Calculated properties

DFT-r2SCAN gives a self-trapped hole (STH) in tetragonal Sr₃GeO₅ [#130] a polaron self-trapping energy of 0.84 eV, an energy level above the valence band maximum of 1.94 eV, a distortion energy E_dist of 1.10 eV and a barrier height for site-to-site hopping of 0.22 eV. r2SCAN+rVV10 gives a self-trapped electron polaron in clausthalite (lead(II) selenide) (remark: no self-trapped carrier was found) a polaron self-trapping energy of 0.00 eV.